Calculated properties

When FeCo2Ni in Fm-3m is calculated with r²SCAN, the volume per atom is 11.1 Å3/atom.